We ran r2SCAN on perovskite BiRhO₃ and found that its ΔE_hull is 26 meV per atom, its cohesive energy per atom is 4.32 eV per atom, its density ρ is 9.82 g/cm3 and its spin-orbit-corrected formation energy per atom is -0.978 eV per atom. We ran HSE06 on Ta3CoBi (P21/m) and found that its computed bandgap energy is 0.00 eV. When AsS₅F (P1, no. 1) is calculated with r2SCAN+rVV10, the C11 is 94.4 GPa, the C12 is 20.1 GPa, the C13 is 5.1 GPa, the C22 is 42.0 GPa, the C23 is 10.1 GPa and the C33 is 18.4 GPa. When RuSbP (Pmn2₁, no. 31) is calculated with HSE06 + spin-orbit coupling, the S_c (undoped, 300 K) is 608 μV K⁻¹, the S_c (undoped, 600 K) is 350 μV K⁻¹ and the S_c (undoped, 900 K) is 261 μV K⁻¹. When La₃MnSb (P4mm, no. 99) is calculated with MACE-MPA-0 (machine-learned potential), the lowest ω_opt(Γ) (< 0 if imaginary) is 39.51 cm^-1. When Na₂V₃O₇ (P3̄, no. 147) is calculated with r2SCAN+U, the formation energy per atom is -2.43 eV per atom. When C on P's site in chalcopyrite ZnSnP2 (I-42d) is calculated with HSE06, the trap level E_t − E_v (0/-) is 0.04 eV and the trap depth E_c − E_t (0/-) is 1.63 eV. When RbAuO (I4/mmm, no. 139) is calculated with r2SCAN, the C11 is 56.6 GPa, the C12 is 24.3 GPa, the C13 is 14.7 GPa, the C33 is 56.7 GPa, the C44 is 7.4 GPa and the C66 is 18.0 GPa. When LaPdTe (P6̄m2, no. 187) is calculated with rev-vdW-DF2, the second-order elastic constant C13 is 49.33 GPa, the second-order elastic constant C33 is 98.07 GPa, the second-order elastic constant C44 is 41.41 GPa, the isotropic Poisson ratio (VRH) is 0.306, the longitudinal sound speed in the polycrystalline material is 4.003 km s⁻¹ and the S-wave velocity of the polycrystalline material is 2.116 km s⁻¹. When Ca₈As₅Se (I4̄, no. 82) is calculated with r2SCAN+rVV10, the volume per atom is 25.0 A^3/atom. We ran r2SCAN on EuPd₃Al₂ (P6/mmm, no. 191) and found that its optical reflectivity R at 450 nm is 54 %, its optical reflectivity R at 550 nm is 69 %, its optical reflectivity R at 633 nm is 71 % and its optical reflectivity R at 650 nm is 70 %. We ran r2SCAN+rVV10 on BePo (beryllium polonide) (P6₃mc, no. 186) and found that its shortest Be–Po distance is 2.53 Å. When C₁₆H₁₈N₂Zn (P1̄, no. 2) is calculated with r2SCAN+rVV10, the formation energy per atom is 0.02 eV per atom. We ran r2SCAN on Ca₄Zn₂Ga (R3̄m, no. 166) and found that its real dielectric function ε_1(633 nm) is -8.5 and its imaginary dielectric function ε_2(633 nm) is 7.5. When Dion–Jacobson layered perovskite rubidium calcium tantalate is calculated with r2SCAN, the rubidium electric field gradient (V_zz) is 2.07 ×10²¹ V/m², the Rb-site field-gradient asymmetry parameter is 0.00, the magnitude of e²qQ/h at the Rb site is 6.68 MHz, the highest pure quadrupole resonance frequency of rubidium is 3.34 MHz, the calcium electric field gradient (V_zz) is 1.08 ×10²¹ V/m² and the Ca-site field-gradient asymmetry parameter is 0.00. When Na₂Se₂O₇ (P1̄, no. 2) is calculated with r2SCAN, the C11 is 43.4 GPa, the C12 is 19.6 GPa, the C13 is 18.7 GPa, the C22 is 72.7 GPa, the C23 is 12.6 GPa and the C33 is 58.3 GPa.